Formula  Symmetry  Theory  Result
GaP (dopant: Zn, doping density: 10^18.8/cm³, growth: 900 °C at anion share 0)  -  VASP (PBEsol)  log₁₀(p/cm⁻³) 18.80; acceptor level E_A 0.0404 eV; base-10 logarithm of the compensating charge per cubic centimeter 12.41; supersaturation of the dopant -0.404 eV
tetragonal BiGaN2  P-4m2  WC  DOS near E_F (about ±0.2 eV) 0.225 states/eV per atom; avg. Fermi velocity v_F 3.802 10⁵ m/s
orthorhombic LiScTiO4  Imma  DFT (r2SCAN)  average volume per atom 11.3 A^3/atom
orthorhombic Cs2SnSb2  Ibam  r2SCAN+rVV10  static relative permittivity 10.2